La<sub>2</sub>Zn<sub>5</sub>Sn in Cmcm was studied in r2SCAN, where its bulk modulus equals 71 GPa. lanthanum zirconate in C2/m was studied in r2SCAN, where its energy above hull equals 156 meV/atom, its cohesive energy equals 7.20 eV/atom and its density equals 4.74 g/cm³. Experimentally, La2Zr2O7 (pyrochlore, Fd-3m) has a density of 6 g/cm³ (theoretical density from XRD lattice parameter, X-ray diffraction). Hole transport in lanthanum tantalate in I4<sub>1</sub>/a was studied in HSE06 + SOC, where its highest power factor over relaxation time (300 K) equals 26 ×10¹⁰ W/(m K² s), its highest power factor over relaxation time (600 K) equals 31 ×10¹⁰ W/(m K² s) and its highest power factor over relaxation time (900 K) equals 31 ×10¹⁰ W/(m K² s). Within r2SCAN, BaCo4Sn12 in Im-3 is found to have a states at the Fermi level of 0.46 per eV per atom. Within r2SCAN, Y<sub>3</sub>CuAg in Cmcm is found to have a resistivity times mean free path along worst axis of 107 ×10⁻¹⁶ Ω m². Within PBEsol, TaMnPd<sub>6</sub> in P4/mmm is found to have a lowest optical phonon at the zone centre (negative if imaginary) of 111.3 cm⁻¹. Within r2SCAN, Ba<sub>2</sub>Pt<sub>3</sub>Zn<sub>6</sub> in P-62m is found to have a states at Fermi level with spin-orbit coupling of 0.38 per eV per atom. Y<sub>2</sub>Ni<sub>4</sub>CuAs<sub>3</sub> in P-4m2 was studied in r2SCAN, where its bulk modulus equals 140 GPa. Within r2SCAN with HSE06 band edges, a Sn-on-N antisite in tin(II) oxide carbodiimide in Pccn (chemical potentials set by the host's decomposition products) is found to have a formation energy with Fermi level at valence band top (charge +3) of 1.52 eV, a formation energy with Fermi level at valence band top (charge +2) of 2.33 eV, a formation energy with Fermi level at valence band top (charge +1) of 2.69 eV, a formation energy with Fermi level at valence band top (charge 0) of 3.79 eV and a formation energy with Fermi level at valence band top (charge -1) of 4.89 eV. Within r2SCAN, La<sub>2</sub>CoNi in Amm2 is found to have a bulk modulus of 41 GPa. Au<sub>3</sub>Cu<sub>2</sub>In in P-6m2 was studied in PET-OMat-S (machine-learned potential), where its shear modulus (Hill average) equals 18.16 GPa, its Young's modulus (Hill average) equals 51.52 GPa, its elastic constant C11 equals 109.9 GPa, its elastic constant C12 equals 94.08 GPa, its elastic constant C13 equals 99.53 GPa and its elastic constant C33 equals 163.2 GPa. Within HSE06, W vacancy in 2H-WSe2 in P63/mmc is found to have a zero phonon line (electron capture at charge 0) of 1.00 eV, a relaxation energy (electron capture at charge 0) of 0.09 eV, a mean phonon energy (electron capture at charge 0) of 17 meV, a lower bound on the Huang Rhys factor (electron capture at charge 0) of 5.1, a classical barrier to nonradiative capture (electron capture at charge 0) of 2.40 eV and an emission peak if radiative (electron capture at charge 0) of 0.92 eV. A F-on-Se substitution in Rb<sub>3</sub>GePSe<sub>7</sub> in P-1 (2i Wyckoff site with reduced coordinates (0.46, 0.08, 0.28)) was studied in r2SCAN+rVV10 with HSE06 band edges, where its transition level above valence band (+1/0) equals 1.21 eV and its transition level below conduction band (+1/0) equals 1.29 eV. In<sub>2</sub>Ga<sub>2</sub>N<sub>3</sub>As in P3m1 (uniaxial [0001] strain of +1.6%, laterally clamped) was studied in PET-OMAD-S (machine-learned potential), where its energy relative to the unstrained cell equals 2.653 meV/atom and its uniaxial stress, positive in tension equals 3.249 GPa. Within r2SCAN+U, Ra<sub>2</sub>CrTaO<sub>6</sub> in Fm-3m is found to have a Curie Weiss temperature of -91 K. Within r2SCAN, reedmergnerite (NaSi<sub>3</sub>BO<sub>8</sub>) (evaluated at temperature T = 300 K) is found to have a lattice thermal conductivity of 3.8 W/(m K), an isotopically pure lattice thermal conductivity of 3.8 W/(m K), a lattice thermal conductivity in 100 nm grains of 2.9 W/(m K), a lattice thermal diffusivity of 1.7 mm²/s, an isochoric heat capacity of 2.18 MJ/(m³ K) and a heat capacity weighted anharmonic linewidth percent of frequency of 2.6. ordered Hf<sub>0.5</sub>Ti<sub>1.5</sub>Ni in Cmcm was studied in r2SCAN, where its nearest neighbours (Ni–Ni) equals 2.49 Å, its nearest neighbours (Ti–Ni) equals 2.55 Å and its nearest neighbours (Hf–Ni) equals 2.75 Å. ScZrN<sub>2</sub> in R-3m was studied in r2SCAN, where its shear modulus equals 174 GPa, its Young's modulus equals 419 GPa, its Poisson ratio equals 0.20, its density equals 5.82 g/cm³, its hydrostatic bulk modulus equals 237 GPa and its universal anisotropy index equals 0.02. Rb<sub>5</sub>AgI<sub>4</sub> in I4/mmm was studied in derived from HSE06 and from r2SCAN's bands fitted to HSE06's (with spin-orbit coupling), where its computed band gap with spin-orbit coupling equals 2.19 eV. Within r2SCAN, Sr8Cr3RuO16 in I422 is found to have a Curie temperature of 337 K, a mean field temperature of 787 K, a Curie Weiss temperature of -543 K and a magnon bandwidth of 166 meV. Within r2SCAN+rVV10, C<sub>16</sub>H<sub>28</sub>N<sub>10</sub>O<sub>10</sub>Zn in P-1 is found to have an electrons per atom (filled shells, N 2p) of 3.2, a band centre from the valence band top (filled shells, N 2p) of -4.68 eV, an electrons per atom (filled shells, H 1s) of 0.5 and a band centre from the valence band top (filled shells, H 1s) of -6.51 eV. Within r2SCAN+U shifted to the HSE06 gap, RbMn<sub>3</sub>FeO<sub>8</sub> in Cm is found to have a refractive index at 589 nm (nearly perpendicular to the bc plane) of 2.50, a refractive index at 589 nm (at 8° from c) of 2.57 and a refractive index at 589 nm (along b) of 2.69. Within PET-MAD-S 1.6 (machine-learned potential), CaScS<sub>2</sub> in P4/mmm is found to have a formation energy of -2.19 eV/atom. ScTi<sub>2</sub>SnN in P4/mmm was studied in r2SCAN, where its nearest neighbours (Ti–N) equals 2.09 Å, its nearest neighbours (Sc–N) equals 2.26 Å and its nearest neighbours (Sc–Sn) equals 2.95 Å. Within r2SCAN+rVV10, amorphous Te<sub>33.33</sub>O<sub>66.67</sub> (at.%) (remark: a learned potential made the glass) is found to have an electronic dielectric constant of 4.76 and a static dielectric constant of 26.4. Within r2SCAN+rVV10, CsInNpBr<sub>6</sub> in P312 is found to have an energy above hull of 138 meV/atom, a cohesive energy of 3.44 eV/atom, a density of 4.19 g/cm³ and a formation energy with spin-orbit coupling of -1.522 eV/atom. Within r2SCANh, WCd<sub>8</sub>Ge<sub>7</sub>P<sub>16</sub> in I-4 is found to have a largest atomic moment of 0.89 μB and a magnetisation of 0.03 T. Cs(NO<sub>3</sub>)<sub>2</sub>(11-1) surface in C2/c was studied in r2SCAN, where its surface energy equals 0.11 J/m2. Ti<sub>3</sub>V in Fm-3m was studied in r2SCAN, where its plasma frequency equals 3.91 eV, its rms Fermi velocity equals 3.33 ×10⁵ m/s, its resistivity times mean free path equals 11.5 ×10⁻¹⁶ Ω m² and its spin polarisation of current equals 3 %. Within r2SCAN, Cs<sub>3</sub>NaOs<sub>2</sub>O<sub>8</sub> in P-3m1 is found to have a volume of 20.3 Å³/atom. Ga<sub>2</sub>AsBi in I-42d (at p = 3 GPa) was studied in SCAN, where its volume equals 25.6 Å³/atom. Within LDA, VIr<sub>2</sub>Zn in P4/mmm is found to have a density of states within about 0.2 eV of the Fermi level of 0.744 states/eV per atom and a mean Fermi velocity of 5.057 10⁵ m/s.